Calculated properties

## LiSi2B [P42/nmc, no. 137], holes
HSE06+SOC results
maximum power factor divided by relaxation time at 300 K: 15 ×10¹⁰ W/(m K² s)
maximum power factor divided by relaxation time at 600 K: 38 ×10¹⁰ W/(m K² s)
maximum power factor divided by relaxation time at 900 K: 61 ×10¹⁰ W/(m K² s)

## La4Ag3Au [Pm, no. 6]
r²SCAN results
imaginary part of the interband dielectric function at 3 eV: 7.1
imaginary part of the interband dielectric function at 5 eV: 4.6

## a-B25C44H31 (2.473 g/cm3)
r2SCAN+rVV10 results
remark: a learned potential made the glass
Young's modulus (Y): 368 GPa
average coordination number: 4.24
mean nearest-neighbour bond distance: 1.596 angstrom
per-atom formation energy: 0.313 eV per atom
pressure P: 23 GPa

## manganese phosphorus trisulfide [R-3, no. 148]
r2SCAN+rVV10 shifted to the HSE06 gap results
direct absorption onset at α = 1 μm⁻¹: 3.10 eV
calculated optical absorption onset relative to E_g: 0.03 eV
direct absorption onset at α = 10 μm⁻¹: 3.68 eV
direct contribution to the absorption coefficient at 589 nm: 0.00 per μm
ideal solar cell efficiency η (thickness L = 0.5 μm, direct absorption): 3.4 %

## Y3Ru2Ir [P4/mmm, no. 123]
r²SCAN results
incompressibility: 127 GPa

## NaErCl4 [P2/c, no. 13]
r2SCAN+rVV10 results
Na root mean square displacement (1D RMSD) at 298 K: 0.166 angstrom
Er root mean square displacement (1D RMSD) at 298 K: 0.130 angstrom
Cl root mean square displacement (1D RMSD) at 298 K: 0.165 angstrom

## NiVSe4 [Cm, no. 8]
r2SCAN+rVV10 results
calculated monolayer bandgap E_g: 0.00 eV

## cubic HfC(100) on top of orthorhombic AlGaN2(010) [wurtzite (10-10)]
r2SCAN+rVV10 results
remark: this method failed a lab check: work of separation
W_sep: 1.58 J/m²

## Cu3Se2Br [Cc, no. 9]
r²SCAN results
Cu-3d N(E_F) per eV per Cu atom: 0.54
Se-4p N(E_F) per eV per Se atom: 0.95
Br-4p N(E_F) per eV per Br atom: 0.23

## BaCo2Si2 [I4/mmm]
r²SCAN results
mean E_vac for a set of vacancies: 1.93 eV

## Ti9O2N4 [P-3c1, no. 165]
HSE06 results
calculated electronic band gap: 0.00 eV

## LaBi2O4Se [P4/mmm]
r²SCAN results
D(E_F) with spin-orbit interaction: 0.20 per eV per atom